{"compound": "amorphous ZrO2", "system": "Ba on Zr's site", "method": "HSE06", "remark": "this method missed its lab check; a learned potential made the glass", "site-to-site standard deviation of the vertical transition level (-1 → -2) relative to the valence band maximum [eV]": 0.32}
{"compound": "amorphous HfAl2O5", "system": "C on O's site", "method": "HSE06", "remark": "this method missed its lab check; a learned potential made the glass; only 2 of 6 sites gave a value", "site-to-site standard deviation of the vertical transition level (0 → -1) relative to the valence band maximum [eV]": 0.83}
{"compound": "a-Al₄₀O₆₀", "system": "sulfur at the oxygen position (S_O)", "method": "HSE06", "remark": "this method missed its lab check; a learned potential made the glass; often inside a band", "site-to-site standard deviation of the vertical transition level (+1 → +2) relative to the valence band maximum [eV]": 0.14, "site-to-site standard deviation of the vertical transition level (0 → +1) relative to the valence band maximum [eV]": 0.30}
{"compound": "a-Nb₂₈.₅₇O₇₁.₄₃", "system": "hydrogen at the oxygen position (H_O)", "method": "HSE06", "remark": "this method missed its lab check; a learned potential made the glass", "site-to-site standard deviation of the vertical transition level (0 → +1) relative to the valence band maximum [eV]": 0.26}
{"compound": "a-N₄₀O₂₀Si₄₀", "system": "vanadium at the silicon position", "method": "HSE06", "remark": "this method missed its lab check in oxides; a learned potential made the glass; often inside a band", "site-to-site standard deviation of the vertical transition level (-1 → -2) relative to the valence band maximum [eV]": 0.35}
{"compound": "a-Ca₁₀Mg₁₀O₆₀Si₂₀", "system": "titanium at the magnesium position (Ti_Mg)", "method": "HSE06", "remark": "this method missed its lab check; a learned potential made the glass; HSE06 spreads holes too much in silica", "site-to-site standard deviation of the vertical transition level (+2 → +1) relative to the valence band maximum [eV]": 0.23, "site-to-site standard deviation of the vertical transition level (+1 → +2) relative to the valence band maximum [eV]": 0.32, "site-to-site standard deviation of the vertical transition level (0 → +1) relative to the valence band maximum [eV]": 0.33, "site-to-site standard deviation of the vertical transition level (-1 → 0) relative to the valence band maximum [eV]": 0.40}
{"compound": "a-O₆₆.₆₇Si₁₆.₆₇Zr₁₆.₆₇", "system": "tungsten at the zirconium position (W_Zr)", "method": "HSE06", "remark": "this method missed its lab check; a learned potential made the glass; only 3 of 6 sites gave a value", "site-to-site standard deviation of the vertical transition level (0 → -1) relative to the valence band maximum [eV]": 0.37}
{"compound": "a-Al₂₅O₆₂.₅Si₁₂.₅", "system": "hydrogen interstitial (Hᵢ)", "method": "HSE06", "remark": "this method missed its lab check; a learned potential made the glass; HSE06 spreads holes too much in silica; only 3 of 6 sites gave a value", "site-to-site standard deviation of the vertical transition level (0 → +1) relative to the valence band maximum [eV]": 1.71}
{"compound": "a-N₁₈.₁₈O₄₅.₄₅Si₃₆.₃₆", "system": "carbon at the oxygen position (C_O)", "method": "HSE06", "remark": "this method missed its lab check in oxides; a learned potential made the glass; HSE06 spreads holes too much in silica; only 3 of 6 sites gave a value", "site-to-site standard deviation of the vertical transition level (0 → +1) relative to the valence band maximum [eV]": 0.25}
{"compound": "amorphous Ga2O3", "system": "interstitial Cu", "method": "HSE06", "remark": "this method missed its lab check; a learned potential made the glass", "site-to-site standard deviation of the vertical transition level (+2 → +1) relative to the valence band maximum [eV]": 0.37, "site-to-site standard deviation of the vertical transition level (+1 → +2) relative to the valence band maximum [eV]": 0.31, "site-to-site standard deviation of the vertical transition level (-1 → 0) relative to the valence band maximum [eV]": 0.55}
{"compound": "a-La₄₀O₆₀", "system": "phosphorus at the lanthanum position (P_La)", "method": "HSE06", "remark": "this method missed its lab check; a learned potential made the glass", "site-to-site standard deviation of the vertical transition level (0 → +1) relative to the valence band maximum [eV]": 0.09}
{"compound": "a-Al₂₀La₂₀O₆₀", "system": "vanadium at the aluminum position", "method": "HSE06", "remark": "this method missed its lab check; a learned potential made the glass", "site-to-site standard deviation of the vertical transition level (+2 → +1) relative to the valence band maximum [eV]": 0.47, "site-to-site standard deviation of the vertical transition level (+1 → +2) relative to the valence band maximum [eV]": 0.33, "site-to-site standard deviation of the vertical transition level (+1 → 0) relative to the valence band maximum [eV]": 0.36, "site-to-site standard deviation of the vertical transition level (0 → +1) relative to the valence band maximum [eV]": 0.35, "site-to-site standard deviation of the vertical transition level (-1 → 0) relative to the valence band maximum [eV]": 0.30}
{"compound": "a-O₆₆.₆₇Sn₃₃.₃₃", "system": "copper interstitial (Cuᵢ)", "method": "HSE06", "remark": "this method missed its lab check; a learned potential made the glass", "site-to-site standard deviation of the vertical transition level (+3 → +2) relative to the valence band maximum [eV]": 0.38, "site-to-site standard deviation of the vertical transition level (+1 → +2) relative to the valence band maximum [eV]": 0.55}
{"compound": "a-La₁₈.₁₈O₆₃.₆₄Si₁₈.₁₈", "system": "calcium at the lanthanum position (Ca_La)", "method": "HSE06", "remark": "this method missed its lab check; a learned potential made the glass; only 3 of 6 sites gave a value", "site-to-site standard deviation of the vertical transition level (0 → -1) relative to the valence band maximum [eV]": 0.42}
{"compound": "a-O₇₅W₂₅", "system": "tantalum at the tungsten position (Ta_W)", "method": "HSE06", "remark": "this method missed its lab check; a learned potential made the glass; only 2 of 6 sites gave a value", "site-to-site standard deviation of the vertical transition level (-1 → 0) relative to the valence band maximum [eV]": 0.00}
{"compound": "a-N₀.₅₇₁₄Si₀.₄₂₈₆", "system": "selenium at the nitrogen position (Se_N)", "method": "HSE06", "remark": "this method missed its lab check in oxides; a learned potential made the glass; only 3 of 6 sites gave a value", "site-to-site standard deviation of the vertical transition level (+1 → 0) relative to the valence band maximum [eV]": 0.45}
{"compound": "InGaZnO4 glass", "system": "substitutional Au impurity at the In site (Au_In)", "method": "HSE06", "remark": "this method missed its lab check; a learned potential made the glass", "site-to-site standard deviation of the vertical transition level (+1 → 0) relative to the valence band maximum [eV]": 0.41, "site-to-site standard deviation of the vertical transition level (-1 → 0) relative to the valence band maximum [eV]": 0.36, "site-to-site standard deviation of the vertical transition level (-2 → -1) relative to the valence band maximum [eV]": 0.09}
{"compound": "amorphous HfSiO4", "system": "interstitial Fe", "method": "HSE06", "remark": "this method missed its lab check; a learned potential made the glass", "site-to-site standard deviation of the vertical transition level (+3 → +2) relative to the valence band maximum [eV]": 0.59, "site-to-site standard deviation of the vertical transition level (+2 → +1) relative to the valence band maximum [eV]": 0.25, "site-to-site standard deviation of the vertical transition level (+1 → +2) relative to the valence band maximum [eV]": 0.45, "site-to-site standard deviation of the vertical transition level (0 → +1) relative to the valence band maximum [eV]": 0.33}